Calculated properties

DFT-r2SCAN run on tetragonal Fe8Sn (I4/mmm) finished: Fermi-level DOS projected onto Fe 3d orbitals (per eV per Fe atom) = 0.63, Fermi-level DOS projected onto Sn 5s orbitals (per eV per Sn atom) = 0.060, Fermi-level DOS projected onto Sn 5p orbitals (per eV per Sn atom) = 0.28
DFT-r2SCAN run on ScPd2Ge (Cmcm) finished: Fermi-level DOS projected onto Sc 3d orbitals (per eV per Sc atom) = 0.55, Fermi-level DOS projected onto Pd 4d orbitals (per eV per Pd atom) = 0.18, Fermi-level DOS projected onto Ge 4s orbitals (per eV per Ge atom) = 0.024, Fermi-level DOS projected onto Ge 4p orbitals (per eV per Ge atom) = 0.41
DFT-r2SCAN run on orthorhombic NbNiAs2 (Pnma) finished: Fermi-level DOS projected onto Nb 4d orbitals (per eV per Nb atom) = 0.57, Fermi-level DOS projected onto Ni 3d orbitals (per eV per Ni atom) = 0.45, Fermi-level DOS projected onto As 4s orbitals (per eV per As atom) = 0.027, Fermi-level DOS projected onto As 4p orbitals (per eV per As atom) = 0.19
DFT-r2SCAN run on rhombohedral CaAu4ZnIn2 (R-3m) finished: Fermi-level DOS projected onto Ca 3d orbitals (per eV per Ca atom) = 0.32, Fermi-level DOS projected onto Au 5d orbitals (per eV per Au atom) = 0.066, Fermi-level DOS projected onto Zn 3d orbitals (per eV per Zn atom) = 0.005, Fermi-level DOS projected onto In 5s orbitals (per eV per In atom) = 0.098, Fermi-level DOS projected onto In 5p orbitals (per eV per In atom) = 0.44
DFT-r2SCAN run on orthorhombic KBeTiS3 (Cmcm) finished: Fermi-level DOS projected onto Ti 3d orbitals (per eV per Ti atom) = 0.52, Fermi-level DOS projected onto S 3p orbitals (per eV per S atom) = 0.023
DFT-r2SCAN run on orthorhombic Zr2TiIr2In3 (Amm2) finished: Fermi-level DOS projected onto Zr 4d orbitals (per eV per Zr atom) = 0.32, Fermi-level DOS projected onto Ti 3d orbitals (per eV per Ti atom) = 0.45, Fermi-level DOS projected onto Ir 5d orbitals (per eV per Ir atom) = 0.29, Fermi-level DOS projected onto In 5s orbitals (per eV per In atom) = 0.022, Fermi-level DOS projected onto In 5p orbitals (per eV per In atom) = 0.13
r2SCAN+rVV10 run on Ba3Pt4Sb4 (Immm) finished: Fermi-level DOS projected onto Ba 5d orbitals (per eV per Ba atom) = 0.21, Fermi-level DOS projected onto Pt 5d orbitals (per eV per Pt atom) = 0.27, Fermi-level DOS projected onto Sb 5s orbitals (per eV per Sb atom) = 0.033, Fermi-level DOS projected onto Sb 5p orbitals (per eV per Sb atom) = 0.35
DFT-r2SCAN run on ScZnSi (P63/mmc) finished: Fermi-level DOS projected onto Sc 3d orbitals (per eV per Sc atom) = 0.76, Fermi-level DOS projected onto Zn 3d orbitals (per eV per Zn atom) = 0.011, Fermi-level DOS projected onto Si 3p orbitals (per eV per Si atom) = 0.13
DFT-r2SCAN run on orthorhombic Rh2InSn2 (Pmmn) finished: Fermi-level DOS projected onto Rh 4d orbitals (per eV per Rh atom) = 0.53, Fermi-level DOS projected onto In 5s orbitals (per eV per In atom) = 0.058, Fermi-level DOS projected onto In 5p orbitals (per eV per In atom) = 0.22, Fermi-level DOS projected onto Sn 5s orbitals (per eV per Sn atom) = 0.071, Fermi-level DOS projected onto Sn 5p orbitals (per eV per Sn atom) = 0.27
r2SCAN+rVV10 run on monoclinic La4SbP2Se (P2/m) finished: Fermi-level DOS projected onto La 5d orbitals (per eV per La atom) = 0.42, Fermi-level DOS projected onto La 4f orbitals (per eV per La atom) = 0.058, Fermi-level DOS projected onto Sb 5s orbitals (per eV per Sb atom) = 0.001, Fermi-level DOS projected onto Sb 5p orbitals (per eV per Sb atom) = 0.10, Fermi-level DOS projected onto P 3p orbitals (per eV per P atom) = 0.056, Fermi-level DOS projected onto Se 4p orbitals (per eV per Se atom) = 0.044
DFT-r2SCAN run on tetragonal Au4Sn2BiSb (I4/mmm) finished: Fermi-level DOS projected onto Sb 5p orbitals (per eV per Sb atom) = 0.65
DFT-r2SCAN run on tetragonal Cu8SnS8 (P-4m2) finished: Fermi-level DOS projected onto Cu 3d orbitals (per eV per Cu atom) = 0.63, Fermi-level DOS projected onto Sn 5s orbitals (per eV per Sn atom) = 0.019, Fermi-level DOS projected onto Sn 5p orbitals (per eV per Sn atom) = 0.057, Fermi-level DOS projected onto S 3p orbitals (per eV per S atom) = 0.70